DFT results

When Mo4 Ta4 W5 (space group No. 12) is calculated with r²SCAN, the formation enthalpy is -0.10 eV/atom.

When N1 O7 Ta2 (space group No. 6) is calculated with r2SCAN+rVV10, the formation enthalpy is -2.06 eV/atom.

We ran r2SCAN shifted to the HSE06 gap on AgCd2AlO4 (space group I-42m) and found that its refractive index extrapolated to infinite wavelength is 2.01, its ε∞ is 4.05, its RI at 589 nm is 2.18, its optical birefringence (λ → ∞) is 0.018, its birefringence at 589 nm is 0.191 and its optical absorption edge at 1 μm⁻¹ (direct transitions only) is 1.81 eV.

When B1 Co1 W1 (space group No. 62) is calculated with r²SCAN, the zz component of the W electric-field-gradient tensor in its principal axis system is -12.0 ×10²¹ V/m², the asymmetry parameter η of the W EFG tensor is 0.50, the zz component of the Co electric-field-gradient tensor in its principal axis system is 2.53 ×10²¹ V/m², the asymmetry parameter η of the Co EFG tensor is 0.48, the size of the Co NMR quadrupolar coupling CQ is 25.7 MHz and the highest pure quadrupole resonance frequency of cobalt is 5.38 MHz.